DFT results

Crystal & Space group & Method & Result \\
\hline
α-O & - & DFT-LDA & unit cell volume (4 atoms) 60.39 Å³ \\
orthorhombic AlCu5 & Cmmm & r2SCAN meta-GGA & unit cell volume (12 atoms) 142.3 Å³ \\
rhombohedral CGeSi2 & R3m & DFT (PBE) & unit cell volume (hexagonal axes) 184.3 Å³; number of atoms in the cell 12; volume per atom 15.35 Å³ \\
tetragonal CaMg3Rh4 & P4/mmm & r2SCAN meta-GGA & unit cell volume 127.2 Å³; number of formula units Z 1; volume per atom 15.90 Å³ \\
monoclinic GePdSiV & Pm & r2SCAN meta-GGA & unit cell volume 119.3 Å³; number of atoms in the cell 8 \\
trigonal BaMg2O8P2 & P-3 & MACE-MPA-0 (machine-learned potential) & unit cell volume (13 atoms) 206.3 Å³; volume per atom 15.87 Å³ \\
monoclinic InO3Sc & C2/m & DFT (PBE) & unit cell volume (20 atoms) 262.3 Å³ \\
monoclinic AuGaSTe & Cc & PET-MAD-S 1.6 (machine-learned potential) & unit cell volume (Z = 4) 418.0 Å³ \\